ordered Cd0.25Mg0.75Se0.25Te0.75 (space group P3m1) | r2SCAN meta-GGA | conventional cell volume (8 atoms): 257.7 Å³
Hf2V2SiGe (space group Fmm2) | DFT (PBEsol) | conventional cell volume: 379.9 Å³ | number of atoms in the cell: 24
ordered CaS0.5Se0.5 (space group P-6m2) | DFT (PBEsol) | conventional cell volume (4 atoms): 117.1 Å³ | volume per atom: 29.29 Å³
HfGeF8 (space group Cccm) | r²SCAN+rVV10 | conventional cell volume (Z = 4): 529.2 Å³